DFT results

Pt2PdSe6 in P-31m by rVV10 => unit cell volume 193.6 Å³, number of atoms in the cell 9
Pd6As2P in I4/mmm, tetragonal by r²SCAN => unit cell volume 284.9 Å³, number of atoms in the cell 18, volume per atom 15.83 Å³
UCoNiSi2 in P4/nmm, tetragonal by r²SCAN => unit cell volume (10 atoms) 148.1 Å³
Sn4ZrS9Te in P3m1, trigonal by r2SCAN+D3(BJ) => unit cell volume 356.8 Å³, number of formula units Z 1
Li2Zr12O25 in P1, triclinic by HSE06 => unit cell volume (78 atoms) 1198 Å³
YNiB4 in I4/mmm by r²SCAN => unit cell volume 480.0 Å³, number of atoms in the cell 48
Sc2NbMoC4 in R-3m, rhombohedral by r²SCAN => unit cell volume (hexagonal axes) 274.3 Å³, number of atoms in the cell 24
Cd2ZnTeO6 in R3, rhombohedral by r2SCAN+rVV10 => unit cell volume (hexagonal axes, Z = 3) 366.0 Å³, volume per atom 12.20 Å³
MnPa2O6 in Cmcm, orthorhombic by r2SCAN+U => unit cell volume (Z = 4) 452.5 Å³
Ti3Ru2Ir in P4/mmm, tetragonal by r²SCAN => unit cell volume (6 atoms) 87.59 Å³
CdHg3Te4 in P-4m2, tetragonal by N12 => unit cell volume 281.9 Å³, number of formula units Z 1
copper pyrovanadate (Cu2V2O7) in P21/c, monoclinic by r2SCAN+U => unit cell volume (Z = 4) 537.7 Å³